Calculated properties

Formula, Symmetry, System, measured, Functional, Calculated band gap [eV]
ordered CdSn0.5Si0.5P2, Ama2, -, -, GGA-PBEsol, 0.00
Zn3SiAl, P6_3mc, using the Zn3GaAl cell parameters, -, GGA-PBEsol, 0.00
hexagonal GST-225, P-3m1, -, optical gap 0.5 eV (hexagonal), GW (G₀W₀@HSE06), 0.63
HfGe7N8O4, Imm2, -, -, mTASK, 1.00
intermetallic SrZn2Al5, Immm, -, -, r2SCAN+D4, 0.00
Zr3Ta2Ge3, P63/mcm, -, -, r²SCAN, 0.00
Cs2Rb3PuO6, C2/m, -, -, HSE, 3.39
intermetallic Ti2Co3Cu, R-3m, -, -, LAK, 0.00